Computed values

crystal, functional, calculated least direct gap [eV]
elpasolite Cs2NaBiCl6, HSE, 4.87